DFT results

We ran r2SCAN on monoclinic F18O8Pb7V4 (P21/c, #14) and found that its electron effective mass along b is 9.1 m_e, its electron effective mass at 10° from the normal to the bc plane is 19 m_e and its m_e* at 10° from c is 30 m_e.
When orthorhombic silver selenide (Cmcm, #63) is calculated with r2SCAN, the unscreened plasma frequency is 1.71 eV, the rms electron group velocity at E_F is 4.43 ×10⁵ m/s, the bulk resistivity × electron mean free path is 89.8 ×10⁻¹⁶ Ω m², the minimum plasma frequency is 1.00 eV, the largest principal plasma frequency is 2.24 eV and the resistivity × MFP along the best axis is 54.2 ×10⁻¹⁶ Ω m².
When monoclinic F4FeMg (C2/c, #15) is calculated with HSE06, the maximum absolute local magnetic moment on Fe (atomic-sphere integration) is 3.48 Bohr magnetons.
When a complex of a lanthanum vacancy defect and a substitutional silicon impurity at the lanthanum site (Vac_{La}–Si_{La}) in A-lanthanum oxide is calculated with HSE06 (remark: Si_La–v_La can rearrange into a lower defect), the metastable charge-state transition level (-/2-) referenced to the VBM is 1.01 eV, the metastable charge-state transition level (-/2-) under the CBM is 4.29 eV, the metastable charge-state transition level (2-/3-) referenced to the VBM is 5.15 eV and the metastable charge-state transition level (2-/3-) under the CBM is 0.16 eV.
When tetragonal MgRu2Ti (P4/mmm, #123) (keeping the MgVRu2 lattice) is calculated with r2SCAN, the ab-plane ρ × λ is 7.264 10⁻¹⁶ Ω m² and the ρ × λ parallel to the c axis is 6.267 10⁻¹⁶ Ω m².
We ran LDA on trigonal SeTaTe3Zr (P3m1, #156) (+1% biaxial strain parallel to (0001)) and found that its V/N is 25.5 Å³ per atom.
We ran r2SCAN on Mg3Pd4Ga (I4/mmm) and found that its L* is 81, its CIELAB a* (+ red, − green) is 3, its CIELAB b* is 15 and its CIELAB chroma C* is 15.
In experiments on TiO2 (phase not stated), the refractive index is 2.71. In experiments on TiO2 (rutile, P42/mnm), the electronic permittivity is 7.37 (weighted mean over directions) and the size of the birefringence is 0.29 (at 589 nm, uniaxial positive). When baddeleyite-type titanium dioxide is calculated with r2SCAN, the clamped-ion dielectric permittivity ε(∞) is 6.89, the ionic part of the relative permittivity is 19.4, the refractive index is 2.63, the double refraction is 0.144, the sub-gap reflectivity R is 0.201 and the α_el is 4.59 Å³ per formula unit.
We ran PBEsol on rhombohedral AlZn3 (R-3m, #166) (+3% biaxial strain parallel to (0001)) and found that its lowest optical phonon frequency at Γ (imaginary shown as negative) is 79.65 cm⁻¹.
We ran r2SCAN on wurtzite ZnSe (P63mc) (remark: signs depend on the cell's orientation) and found that its second-harmonic generation coefficient d33 is 24.8 pm/V and its second-harmonic generation coefficient d31 is -9.86 pm/V.
When interstitial H in diopside (CaMgSi2O6) (C2/c) is calculated with HSE06, the charge-state transition level (+/-) referenced to the VBM is 4.79 eV and the charge-state transition level (+/-) under the CBM is 2.22 eV.
When the (100) surface of LiSb3O8 (Immm) is calculated with r2SCAN, the VBM depth below vacuum is 8.05 eV.
We ran r2SCAN with HSE06 band edges on ZrOs2 on AlN(000-1) (remark: this method failed its lab check) and found that its electron barrier height is 1.89 eV and its hole barrier height is 3.72 eV.
We ran r2SCAN+U+rVV10 on trigonal Cd2Cl9MnTl3 (P-3m1, #164) and found that its hull distance is 43 meV atom⁻¹, its volumetric mass density is 5.08 g/cm^3 and its heat of formation with spin-orbit effects included is -1.285 eV atom⁻¹.
We ran r2SCAN on rhombohedral cesium hexafluorobismuthate (R-3, #148) and found that its elastic constant C15 is -0.6 GPa.
We ran r2SCAN and r2SCAN+rVV10 on tetragonal copper tungsten sulfide (P-42m, #111) (remark: signs depend on the cell's orientation) and found that its electronic contribution to the Pockels coefficient r41 is -1.25 pm/V and its electronic contribution to the Pockels coefficient r63 is -0.83 pm/V.